First-principles data

We ran r2SCAN on LiVS2 (space group P31m) and found that its unit cell volume is 190.3 Å³ and its number of formula units Z is 3. When tetragonal KLaHf₂O₆ (space group #121) is calculated with PBEsol, the unit cell volume is 269.2 Å³ and the number of atoms in the cell is 20.